According to r²SCAN, the C_Al–Mg_Al pair in sapphire (Al2O3) (remark: C_Al–Mg_Al(-4) has rearranged away from the named sites; the host may rearrange around C_Al–Mg_Al(-4); C_Al–Mg_Al(-4) may not be converged) has a metastable transition level above valence band (-3/-4) of 5.60 eV.
At the TM level, orthorhombic HfTi2SiO8(010) in Imm2, #44 (9.7 Å thick film) (remark: doubtful: it includes the strain energy of another functional's geometry) shows a surface energy of 1.19 J/m².
At the r2SCAN+rVV10 level, Sr2F5 in Ibam shows a theoretical band gap of 0.00 eV.
According to r²SCAN, hexagonal WNiP in P-62m, #189 has an absorption of a small sphere in water (400 to 700 nm) of 11 μm²/μm³ and an absorption of a small sphere in water (700 to 1350 nm) of 4.4 μm²/μm³.
At the r²SCAN level, tetragonal Sr5Mg4Zn in P4/mmm, #123 shows an interband ε2 (0.5 eV) of 62, an interband ε2 (0.75 eV) of 23, an interband ε2 (1 eV) of 12, an interband ε2 (1.25 eV) of 9.8, an interband ε2 (1.5 eV) of 9.5 and an interband ε2 (2 eV) of 11.
According to r²SCAN, tetragonal Rh2ZrIn in I4/mmm, #139 has a nearest neighbours (Rh–In) of 2.81 Å and a nearest neighbours (Rh–Zr) of 2.81 Å.
According to r2SCAN+rVV10, monoclinic RbCuTeBr6 in C2, #5 has a volume of 34.4 Å³ per atom.
At the r2SCAN+rVV10 level, a film of Ge2Sb2Te5 (0001) on BaGeO3 (001) shows a work of separation of 0.29 J/m², a shortest distance across of 3.11 Å and an interface dipole of 0.52 eV.
At the r²SCAN level, monoclinic BaPt2As2 in P21/m, #11 shows a states at Fermi level with spin-orbit coupling of 0.56 per eV per atom.
At the HSE06+SOC level, monoclinic Th2Re2Si2C in C2/m, #12 shows a undoped Seebeck coefficient (third, 300 K) of 15 μV/K, a undoped Seebeck coefficient (third, 600 K) of 35 μV/K and a undoped Seebeck coefficient (third, 900 K) of 53 μV/K.
At the r²SCAN level, monoclinic CsKNaH3 in P21/m, #11 shows a distance to the next valence band of 0.35 eV.
At the PET-MAD-S 1.6 (machine-learned potential) level, monoclinic Fr3AtI2Br3Cl3 in Cm, #8 shows a volume of 38.5 Å³ per atom.